Computed values

Ti5Zn4Ga [P4/mmm] was studied in DFT (r2SCAN), where its compression modulus equals 117 GPa. Ca(SeH)I [P6₃mc] was studied in r2SCAN+rVV10, where its conduction-band density-of-states effective mass equals 1.8 m_0, its conduction-band effective DOS at 300 K equals 6.3e+19 per cm³, its gap to the next-higher conduction band equals 0.08 eV, its hole eff. mass equals 1.6 m_0, its hole density-of-states effective mass equals 2.6 m_0 and its VB effective density of states at 300 K equals 1e+20 per cm³. Pt2ZnAl3 [Pmc21] was studied in DFT (r2SCAN), where its average imaginary part of the interband relative permittivity (800–2500 nm) equals 20. Within HSE06 with spin–orbit coupling, electron transport in Sb₂TeS₂ [R-3m] is found to have a largest ratio of power factor to scattering time at 300 K of 15 ×10¹⁰ W/(m K² s), a largest ratio of power factor to scattering time at 600 K of 37 ×10¹⁰ W/(m K² s) and a largest ratio of power factor to scattering time at 900 K of 69 ×10¹⁰ W/(m K² s). Within DFT (r2SCAN), ScAu₂Zn₂Ga [P-3m1] is found to have an unscreened plasma energy of the conduction electrons of 5.40 eV, an unscreened plasma energy (minimum over polarisation directions) of 5.29 eV, a lowest plasmon frequency of 12.65 eV, a −Re(ε)/Im(ε) at a wavelength of 633 nm of 0.60, an absorptance averaged over the solar spectrum in the opaque limit of 29 % and a VLT (10 nm film) of 23 %. NBrCl [P-1] (+2.4% (100) biaxial strain, out-of-plane dimension fixed) was studied in HSE06+D3, where its computed band gap Eg equals 3.18 eV. A random substitutional alloy of Y₀.₅Bi₀.₅F₃ [Pnma] was studied in DFT (r2SCAN), where its volume per atom equals 12.7 Å³/atom. beta-BiBO was studied in DFT (r2SCAN), where its hole Fröhlich coupling constant equals 5.02, its binding energy of the hole polaron equals 297 meV and its average longitudinal optical (LO) phonon energy equals 54 meV. Within DFT (r2SCAN), potassium metaplumbate [Cmc2₁] is found to have a refractive index for light polarized along the a axis of 1.735, a refractive index for polarisation parallel to the b-axis of 1.799 and a refractive index for polarisation parallel to the c-axis of 2.010. Fr2AgCl6 [Fm-3m] (at 1.5 GPa) was studied in DFT (r2SCAN), where its electronic density of states near the Fermi level (within about 0.2 eV) equals 0.474 states/eV per atom. Ca₂Al₃Si₄(010) surface [Cmc2₁] (outermost layer 2 Si, subsurface Al) was studied in DFT (r2SCAN), where its workfunction equals 4.07 eV. Ca₂LaAu [Pnma] was studied in DFT (r2SCAN), where its total spin moment (SOC included) equals 0.20 μB per formula unit. LiSbS₂ [Pnma] was studied in evGW@r2SCAN, where its computed smallest direct gap equals 2.900 eV and its 50th-percentile optical transition energy equals 5.627 eV. Co₂PtNi [Amm2] (-4.5% biaxial strain parallel to (100)) was studied in EAM (force field), where its volume per atom equals 11.0 Å³/atom. Within DFT (PBEsol), monoclinic hafnium dioxide [P2₁/c] is found to have a computed band gap Eg of 3.96 eV. Experiment gives it a band gap of 5.7 eV (monoclinic). Y₆CN₂S₃ [C2/m] was studied in DFT (r2SCAN), where its absorption cross section per particle volume (C_abs/V) for a small sphere immersed in water, 400 to 700 nm equals 11 μm²/μm³ and its absorption cross section per particle volume (C_abs/V) for a small sphere immersed in water, 700 to 1350 nm equals 25 μm²/μm³. Pd₂ZrIn [Fm-3m] was studied in DFT (r2SCAN), where its imaginary dielectric function ε2 (interband only) at 3 eV equals 11 and its imaginary dielectric function ε2 (interband only) at 5 eV equals 11. Within DFT (r2SCAN), LaAgAl₂Si [Imm2] is found to have a number of 3p electrons per aluminum atom in filled states of 2.2, an EF-referenced center of mass of the occupied Al 3p partial DOS of -3.70 eV, a number of 3p electrons per silicon atom in filled states of 3.0 and an EF-referenced center of mass of the occupied Si 3p partial DOS of -3.64 eV. BaNi₂(PO₄)₂ [R-3] was studied in r2SCAN+U, where its ⟨μ_spin(Ni)⟩ including induced moments equals 2 μB. Within DFT (r2SCAN), ScHfNi₄Ga₂ [P-6m2] is found to have a Fermi-level DOS including spin-orbit effects of 0.65 per eV per atom. Within r2SCAN+U, Na₂Ni₂FeO₆ [C2/m] is found to have a principal component of the electric field gradient at the sodium site of -1.24 ×10²¹ V/m², an electric field gradient asymmetry η at the sodium nucleus of 0.05, a size of the Na NMR quadrupolar coupling CQ of 3.11 MHz, a max. NQR freq. (Na) of 1.56 MHz, a principal component of the electric field gradient at the nickel site of -1.46 ×10²¹ V/m² and an electric field gradient asymmetry η at the nickel nucleus of 0.93. PbWTe₃ [P-1] was studied in DFT (LDA), where its ρ equals 9.31 g/cc and its density of states at the Fermi level equals 0.16 per eV per atom. Within r2SCAN+U, Mn2P5O16 [P2/c] is found to have a 46 component of the elastic stiffness tensor in Voigt notation of 7.4 GPa. SrEuAl₃O₇ [Cmm2] was studied in r2SCAN shifted to the HSE06 gap, where its na(589 nm) equals 1.78, its refractive index along the b axis at 589 nm equals 1.72 and its refractive index n in the crystallographic c direction at λ = 589 nm equals 1.73. Within r2SCAN+rVV10, Ta2PtSe7 [C2/m] is found to have a plasma energy ħω_p of 0.95 eV, an RMS Fermi velocity of 2.77 ×10⁵ m/s, a ρ0λ product of 157 ×10⁻¹⁶ Ω m², a minimum plasma frequency of 0.42 eV, a largest intraband plasma frequency of 1.34 eV and a ρ0λ along the best axis of 85.5 ×10⁻¹⁶ Ω m². NbVPd₄ [C2/m] was studied in DFT (r2SCAN), where its size of the V NMR quadrupolar coupling CQ equals 2.33 MHz and its max. NQR freq. (V) equals 0.468 MHz. Within DFT (r2SCAN), Rb₃HgF₆ [P2₁/c] is found to have a number of 4p electrons per rubidium atom in filled states of 6.0, a Rb 4p-band center vs. VBM (occupied states) of -8.14 eV, a number of 5d electrons per mercury atom in filled states of 9.5, a Hg 5d-band center vs. VBM (occupied states) of -5.12 eV, a number of 2p electrons per fluorine atom in filled states of 5.7 and a F 2p-band center vs. VBM (occupied states) of -2.12 eV. Within r2SCAN+U+rVV10, Ge₂WF₈ [P-1] is found to have a linear pressure coefficient of Eg of -7.1 meV/GPa, a computed ∂Eg/∂(ln V) of 0.12 eV, a computed logarithmic volume derivative of the minimum direct bandgap of -0.01 eV, a d(log moment)/d(log volume) of 0.03 and a bulk modulus (K) of 16.7 GPa. ScGaAl2N4 [Pm] (-1% biaxial strain in the (100) plane) was studied in DFT (LDA), where its computed smallest direct gap equals 3.318 eV. Within r2SCAN+U, Fe₅SiO₈ [P2₁/c] is found to have an E_f of -1.91 eV/atom. Within r2SCAN with HSE06 band edges, the barium vacancy in copper barium tin sulfide [P3₁21] (optimal growth conditions for forming the defect) (remark: further charges may be stable) is found to have an energy of defect formation with the Fermi level at the gap centre of 1.52 eV. Phosphorus incorporated on the oxygen sublattice in disilicon dinitride oxide [Cmc2₁] was studied in r2SCAN with HSE06 band edges, where its E_ZPL (electron capture, initial charge 0) equals 3.55 eV, its structural relaxation energy after a defect of charge 0 captures an electron equals 0.98 eV, its mean phonon energy Eph for capture of an electron by the 0 charge state equals 72 meV, its lower-bound estimate of the Huang–Rhys parameter S for electron trapping in charge state 0 equals 13.5, its classical NMP barrier (e⁻ capture, initial charge state 0) equals 1.70 eV and its vertical emission energy for radiative electron capture by the 0 state equals 2.58 eV.